First-principles data

DFT (PBEsol) run on Hf2N2S (Immm, No. 71) finished: volume of the conventional unit cell = 161.9 Å³, number of atoms in the cell = 10, volume per atom = 16.19 Å³
DFT (PBEsol) run on Sc-Zr-Cu compound Sc2Zr2Cu (I4/mmm, No. 139) finished: volume of the conventional unit cell (Z = 2) = 201.3 Å³, volume per atom = 20.13 Å³
DFT (PBEsol) run on GaAlNP (Pmc21, No. 26) finished: volume of the conventional unit cell (Z = 2) = 120.4 Å³
DFT (PBEsol) run on HfZr3Ta2W2Si4 (Pm) finished: volume of the conventional unit cell = 203.4 Å³, number of formula units Z = 1, volume per atom = 16.95 Å³
r2SCAN meta-GGA run on Ca3NbO6 (calcium niobium oxide) (R-3, No. 148) finished: volume of the conventional unit cell (hexagonal axes) = 859.8 Å³, number of formula units Z = 6
DFT (PBEsol) run on Cu2As (P4/nmm) finished: volume of the conventional unit cell (6 atoms) = 82.16 Å³
r²SCAN+rVV10 run on GdI (R-3m) finished: volume of the conventional unit cell (hexagonal axes, Z = 6) = 431.4 Å³, volume per atom = 35.95 Å³
HSE06 hybrid DFT run on W-Mo compound WMo3 (Immm, No. 71) finished: volume of the conventional unit cell = 124.1 Å³, number of formula units Z = 2, volume per atom = 15.51 Å³
PET-OMat-S (machine-learned potential) run on Ta2RhSi2 (tantalum rhodium silicide) (P4/mbm, No. 127) (remark: doubtful: it relaxed to a cell whose proportions differ from the given one's by over 8%) finished: volume of the conventional unit cell (10 atoms) = 151.8 Å³
DFT (PBE) run on Cs3Rb3Au2Te2 (cesium rubidium gold telluride) (R3, No. 146) finished: volume of the conventional unit cell (hexagonal axes) = 1798 Å³, number of formula units Z = 3
r²SCAN+rVV10 run on SnTe (Pnma) finished: volume of the conventional unit cell = 257.7 Å³, number of atoms in the cell = 8
r2SCAN meta-GGA run on Rb2NiAuO4 (rubidium nickel gold oxide) (Amm2, No. 38) finished: volume of the conventional unit cell = 330.7 Å³, number of formula units Z = 2, volume per atom = 20.67 Å³
r2SCAN meta-GGA run on GaAlTe2 (gallium aluminum telluride) (P-6m2, No. 187) finished: volume of the conventional unit cell (8 atoms) = 258.4 Å³
optB86b-vdW run on GaI2Br (C2/m) finished: volume of the conventional unit cell (Z = 4) = 635.4 Å³
r2SCAN meta-GGA run on Hf6Ge (hafnium germanide) (I4/mmm, No. 139) finished: volume of the conventional unit cell (Z = 2) = 311.6 Å³
revPBE run on Ti3NiSi8 (Cmmm) finished: volume of the conventional unit cell (Z = 2) = 382.6 Å³
r2SCAN meta-GGA run on BaAu2P4 (barium gold phosphide) (Fddd, No. 70) finished: volume of the conventional unit cell (Z = 8) = 1305 Å³, volume per atom = 23.31 Å³
r2SCAN meta-GGA run on CsLaRh4P4 (P4/mmm) finished: volume of the conventional unit cell = 201.3 Å³, number of atoms in the cell = 10, volume per atom = 20.13 Å³
PBE+D3 run on GaAl2N3 (Cm) finished: volume of the conventional unit cell = 261.1 Å³, number of formula units Z = 4, volume per atom = 10.88 Å³
PET-OMat-S (machine-learned potential) run on La2TiNbGe2 (P-4m2) finished: volume of the conventional unit cell (Z = 1) = 145.1 Å³
r2SCAN meta-GGA run on NbMnP (Pnma) finished: volume of the conventional unit cell (12 atoms) = 161.8 Å³
HISS run on L12 ZrAl3 (Pm-3m, No. 221) finished: volume of the conventional unit cell (Z = 1) = 67.77 Å³
PET-OMAD-S (machine-learned potential) run on Ba-Cu-Zn-Al compound Ba2CuZnAl2 (P-6m2, No. 187) finished: volume of the conventional unit cell = 167.3 Å³, number of formula units Z = 1, volume per atom = 27.88 Å³
r²SCANh run on CuV2O6 (copper vanadium oxide) (P21/c, No. 14) finished: volume of the conventional unit cell (Z = 4) = 356.4 Å³